NbRuPd2 (space group P4/mmm)
functional: r²SCAN
electric field gradient Vzz at Nb: 0.97 ×10²¹ V/m²
EFG asymmetry parameter η at the Nb site: 0.00
unsigned quadrupole coupling constant (QCC) of Nb: 7.47 MHz
highest ν_NQR(Nb): 1.25 MHz
electric field gradient Vzz at Ru: -5.02 ×10²¹ V/m²
EFG asymmetry parameter η at the Ru site: 0.00

La₂MgSb₄ (space group P4̄m2, #115)
functional: r²SCAN+rVV10
electric field gradient Vzz at La: 8.00 ×10²¹ V/m²
EFG asymmetry parameter η at the La site: 0.50
unsigned quadrupole coupling constant (QCC) of La: 39.8 MHz
highest ν_NQR(La): 8.32 MHz
electric field gradient Vzz at Mg: -0.65 ×10²¹ V/m²
EFG asymmetry parameter η at the Mg site: 0.00

CuLaZn (space group Pnma, #62)
functional: r²SCAN
electric field gradient Vzz at La: -4.99 ×10²¹ V/m²
EFG asymmetry parameter η at the La site: 0.18
unsigned quadrupole coupling constant (QCC) of La: 24.8 MHz
highest ν_NQR(La): 5.31 MHz
electric field gradient Vzz at Cu: 5.14 ×10²¹ V/m²
EFG asymmetry parameter η at the Cu site: 0.04

Na2MgCdF6 (space group P21/c)
functional: r²SCAN
electric field gradient Vzz at Na: -0.81 ×10²¹ V/m²
EFG asymmetry parameter η at the Na site: 0.63
unsigned quadrupole coupling constant (QCC) of Na: 2.02 MHz
highest ν_NQR(Na): 1.08 MHz
electric field gradient Vzz at Mg: 0.32 ×10²¹ V/m²
EFG asymmetry parameter η at the Mg site: 0.85

C10H18N8NiO2 (space group P-1)
functional: r²SCAN+rVV10
electric field gradient Vzz at Ni: 9.26 ×10²¹ V/m²
EFG asymmetry parameter η at the Ni site: 0.86
unsigned quadrupole coupling constant (QCC) of Ni: 36.3 MHz
highest ν_NQR(Ni): 20.3 MHz
electric field gradient Vzz at O: -21.2 ×10²¹ V/m²
EFG asymmetry parameter η at the O site: 0.68

AlNa₃O₁₂S₃ (space group R3̄, #148)
functional: r²SCAN
electric field gradient Vzz at Na: 0.79 ×10²¹ V/m²
EFG asymmetry parameter η at the Na site: 0.27
unsigned quadrupole coupling constant (QCC) of Na: 1.99 MHz
highest ν_NQR(Na): 1.01 MHz
electric field gradient Vzz at S: 3.16 ×10²¹ V/m²
EFG asymmetry parameter η at the S site: 0.98

Cl₂SeTl₄ (space group I4̄2d, #122)
functional: r²SCAN+rVV10
electric field gradient Vzz at Tl: -14.0 ×10²¹ V/m²
EFG asymmetry parameter η at the Tl site: 0.24
electric field gradient Vzz at Se: -3.22 ×10²¹ V/m²
EFG asymmetry parameter η at the Se site: 0.00
electric field gradient Vzz at Cl: 1.20 ×10²¹ V/m²
EFG asymmetry parameter η at the Cl site: 0.67

RbUWO6 (space group Imma)
functional: r²SCAN+U
electric field gradient Vzz at Rb: -0.34 ×10²¹ V/m²
EFG asymmetry parameter η at the Rb site: 0.22
unsigned quadrupole coupling constant (QCC) of Rb: 1.11 MHz
highest ν_NQR(Rb): 0.560 MHz
electric field gradient Vzz at W: 9.24 ×10²¹ V/m²
EFG asymmetry parameter η at the W site: 0.25

GdPd2Si2 (space group I4/mmm)
functional: r²SCAN
electric field gradient Vzz at Gd: 0.12 ×10²¹ V/m²
EFG asymmetry parameter η at the Gd site: 0.84
unsigned quadrupole coupling constant (QCC) of Gd: 3.63 MHz
highest ν_NQR(Gd): 2.01 MHz
electric field gradient Vzz at Pd: 1.14 ×10²¹ V/m²
EFG asymmetry parameter η at the Pd site: 0.04

BCoHfRu₂ (space group P4/mmm, #123)
functional: r²SCAN
electric field gradient Vzz at B: 0.07 ×10²¹ V/m²
EFG asymmetry parameter η at the B site: 0.00
unsigned quadrupole coupling constant (QCC) of B: 0.072 MHz
highest ν_NQR(B): 0.036 MHz

La₂Mg₃Sn₂ (space group C2/m, #12)
functional: r²SCAN
electric field gradient Vzz at La: 8.49 ×10²¹ V/m²
EFG asymmetry parameter η at the La site: 0.42
unsigned quadrupole coupling constant (QCC) of La: 42.3 MHz
highest ν_NQR(La): 8.89 MHz
electric field gradient Vzz at Sn: 8.55 ×10²¹ V/m²
EFG asymmetry parameter η at the Sn site: 0.92

PdCu3Ga3 (space group P63/m)
functional: r²SCAN
electric field gradient Vzz at Pd: 2.62 ×10²¹ V/m²
EFG asymmetry parameter η at the Pd site: 0.00
unsigned quadrupole coupling constant (QCC) of Pd: 41.9 MHz
highest ν_NQR(Pd): 12.6 MHz
electric field gradient Vzz at Cu: 1.10 ×10²¹ V/m²
EFG asymmetry parameter η at the Cu site: 0.20

CeO₅W (space group C2/c, #15)
functional: r²SCAN
electric field gradient Vzz at Ce: -15.3 ×10²¹ V/m²
EFG asymmetry parameter η at the Ce site: 0.70
electric field gradient Vzz at W: 28.3 ×10²¹ V/m²
EFG asymmetry parameter η at the W site: 0.54

La8ZnBi5 (space group I-4)
functional: r²SCAN+rVV10
electric field gradient Vzz at Zn: -2.00 ×10²¹ V/m²
EFG asymmetry parameter η at the Zn site: 0.00
unsigned quadrupole coupling constant (QCC) of Zn: 5.89 MHz
highest ν_NQR(Zn): 1.77 MHz

TaW (space group P4/nmm, #129)
functional: r²SCAN
electric field gradient Vzz at Ta: 5.57 ×10²¹ V/m²
EFG asymmetry parameter η at the Ta site: 0.00
unsigned quadrupole coupling constant (QCC) of Ta: 427 MHz
highest ν_NQR(Ta): 91.5 MHz
electric field gradient Vzz at W: -3.58 ×10²¹ V/m²
EFG asymmetry parameter η at the W site: 0.00

La2Cr3O12 (space group Fddd)
functional: r²SCAN
electric field gradient Vzz at La: 4.62 ×10²¹ V/m²
EFG asymmetry parameter η at the La site: 0.72
unsigned quadrupole coupling constant (QCC) of La: 23.0 MHz
highest ν_NQR(La): 4.66 MHz

La4Ge2Sb (space group I-42d)
functional: r²SCAN
electric field gradient Vzz at La: -6.03 ×10²¹ V/m²
EFG asymmetry parameter η at the La site: 0.74
unsigned quadrupole coupling constant (QCC) of La: 30.0 MHz
highest ν_NQR(La): 6.06 MHz
electric field gradient Vzz at Ge: 4.59 ×10²¹ V/m²
EFG asymmetry parameter η at the Ge site: 0.80

Ge₁₂Pd₄Y (space group Im3̄, #204)
functional: r²SCAN
electric field gradient Vzz at Y: 0.00 ×10²¹ V/m²
electric field gradient Vzz at Pd: 2.42 ×10²¹ V/m²
EFG asymmetry parameter η at the Pd site: 0.00
unsigned quadrupole coupling constant (QCC) of Pd: 38.6 MHz
highest ν_NQR(Pd): 11.6 MHz
electric field gradient Vzz at Ge: 4.48 ×10²¹ V/m²

CuNi₄Sc₅ (space group P4/mmm, #123)
functional: r²SCAN
electric field gradient Vzz at Cu: 0.46 ×10²¹ V/m²
EFG asymmetry parameter η at the Cu site: 0.00
unsigned quadrupole coupling constant (QCC) of Cu: 2.44 MHz
highest ν_NQR(Cu): 1.22 MHz

MgTi5Zn6 (space group Immm)
functional: r²SCAN
electric field gradient Vzz at Mg: 0.94 ×10²¹ V/m²
EFG asymmetry parameter η at the Mg site: 0.44
unsigned quadrupole coupling constant (QCC) of Mg: 4.54 MHz
highest ν_NQR(Mg): 1.31 MHz

As₂K₂Rb₂Zn (space group R3̄m, #166)
functional: r²SCAN+rVV10
electric field gradient Vzz at As: 5.96 ×10²¹ V/m²
EFG asymmetry parameter η at the As site: 0.00
unsigned quadrupole coupling constant (QCC) of As: 44.8 MHz
highest ν_NQR(As): 22.4 MHz

NbTaW (space group C2/m, #12)
functional: r²SCAN
electric field gradient Vzz at Ta: 2.66 ×10²¹ V/m²
EFG asymmetry parameter η at the Ta site: 0.16
unsigned quadrupole coupling constant (QCC) of Ta: 204 MHz
highest ν_NQR(Ta): 43.5 MHz
electric field gradient Vzz at Nb: -1.38 ×10²¹ V/m²
EFG asymmetry parameter η at the Nb site: 0.21

C₂₂H₃₀N₁₂O₈Zn (space group P1̄, #2)
functional: r²SCAN+rVV10
electric field gradient Vzz at Zn: -5.76 ×10²¹ V/m²
EFG asymmetry parameter η at the Zn site: 0.74
unsigned quadrupole coupling constant (QCC) of Zn: 17.0 MHz
highest ν_NQR(Zn): 4.69 MHz

orthorhombic Sr2Si (space group Pnma)
functional: r²SCAN
electric field gradient Vzz at Si: 0.37 ×10²¹ V/m²
EFG asymmetry parameter η at the Si site: 0.26